Within r2SCAN meta-GGA, Mg2Ni in I4/mcm is found to have a G-modulus of 33.9 GPa, an elastic modulus (E) of 87.1 GPa, a Poisson's ratio (μ) of 0.29, a density of 3.54 g cm⁻³, a bulk modulus B of 67.7 GPa and an AU of 0.55. When Mg2Ni (Mg2Ni type, P6222) is measured, the density is 3.46 g/cm³.
An oxygen–gold defect pair (O_{i}–Au_{Si}) in diamond cubic Si was studied in HSE06 hybrid DFT, where its association energy (Fermi energy at the valence band edge, isolated defects minus complex) equals 0.63 eV, its association energy (Fermi energy at mid-gap, isolated defects minus complex) equals 0.54 eV, its association energy (Fermi energy at the conduction band edge, isolated defects minus complex) equals 0.51 eV and its association energy (neutral defects, isolated defects minus complex) equals 0.54 eV.
Within r2SCAN+rVV10, Y8Te3Se3S in R-3m, #166 is found to have a σ_abs/V for a small spherical nanoparticle in water at λ = 400–700 nm of 34 μm²/μm³ and a σ_abs/V for a small spherical nanoparticle in water at λ = 700–1350 nm of 7.7 μm²/μm³.
SrCuF4 in I4/mcm, #140 was studied in r2SCAN meta-GGA, where its B/G equals 2.67, its longitudinal sound velocity vL equals 5.01 km s⁻¹, its transverse sound velocity equals 2.51 km s⁻¹, its Debye-averaged speed of sound equals 2.81 km s⁻¹, its Debye temperature θD equals 346 K and its κ_min equals 0.95 W m-1 K-1.